r2SCAN+U predicts that Nb3Fe4RbO12 (P1, No. 1) has a cell volume V of 261.8 Å³, a number of atoms in the cell of 20 and a volume per atom of 13.09 Å³. SevenNet-0 (machine-learned potential) gives zinc blende SnSi a unit cell volume of 221.7 Å³, a number of formula units Z of 4 and a volume per atom of 27.72 Å³. rev-vdW-DF2 gives Ir2ZnGe (Fm-3m) a cell volume V of 225.7 Å³ and a number of formula units Z of 4. DFT-r2SCAN predicts that BeOsYB (Pna21, No. 33) has a unit cell volume of 213.0 Å³, a number of atoms in the cell of 16 and a volume per atom of 13.31 Å³. DFT-r2SCAN predicts that AgPd2H2 (P63/mmc, No. 194) has a cell volume V of 109.5 Å³, a number of atoms in the cell of 10 and a volume per atom of 10.95 Å³. DFT-r2SCAN gives Ag5Ga3 (C2/m) a cell volume V of 270.8 Å³ and a number of atoms in the cell of 16. DFT-PBEsol gives Sr3Na3AsPSb (P-6, No. 174) a unit cell volume of 245.4 Å³ and a number of formula units Z of 1. DFT-PBEsol predicts that TaWC2 (R-3m) has a conventional cell volume (hexagonal axes) of 127.2 Å³ and a number of formula units Z of 3. DFT-PBEsol gives AlGaIn2P4 (I-4, No. 82) a conventional cell volume of 362.3 Å³ and a number of formula units Z of 2. DFT-r2SCAN predicts that AlLi3K2Se4 (C222, No. 21) has a unit cell volume (Z = 2) of 478.4 Å³. r2SCAN+rVV10 gives CuScAsP (P4/nmm, No. 129) a volume of the unit cell (8 atoms) of 126.4 Å³. DFT-r2SCAN predicts that Rb3CsBr8 (Cm, No. 8) has a cell volume V of 1026 Å³ and a number of formula units Z of 2. DFT-r2SCAN gives Ti2O2N (P-3m1, No. 164) a cell volume (5 atoms) of 54.10 Å³. rev-vdW-DF2 predicts that Heusler SnFeRu2 has a volume of the unit cell of 236.7 Å³, a number of atoms in the cell of 16 and a volume per atom of 14.79 Å³. r2SCAN+rVV10 gives pyrite-type CdS2 a unit-cell volume of 251.6 Å³, a number of formula units Z of 4 and a volume per atom of 20.97 Å³. DFT-r2SCAN gives SnInY2 (P21/m, No. 11) a volume of the conventional unit cell (Z = 2) of 223.2 Å³. HSE12s predicts that NiIr2Ta (P4/mmm, No. 123) has a unit cell volume (4 atoms) of 55.22 Å³. MACE-MPA-0 (machine-learned potential) predicts that eskolaite (chromia) has a unit cell volume (hexagonal axes, 30 atoms) of 307.6 Å³. DFT-PBEsol gives BaSn2Te3 (P-3m1) a conventional cell volume (Z = 1) of 208.0 Å³. PET-OMat-S (machine-learned potential) gives PtNi3Co2Fe2 (I4mm, No. 107) a cell volume V (16 atoms) of 187.5 Å³. DFT-r2SCAN gives RhLiP4O12 (C2/c, No. 15) a cell volume V (72 atoms) of 832.3 Å³. DFT-PBEsol gives Sn4AgAu15 (P4/mmm, No. 123) a volume of the conventional unit cell of 363.6 Å³, a number of formula units Z of 1 and a volume per atom of 18.18 Å³. r2SCAN+U gives iron tetrapolyvanadate (Fe2V4O13) (C2, No. 5) a conventional cell volume (38 atoms) of 871.7 Å³ and a volume per atom of 22.94 Å³. DFT-r2SCAN gives CaNi3ZnIn (P-62m) a unit cell volume of 288.0 Å³ and a number of formula units Z of 3.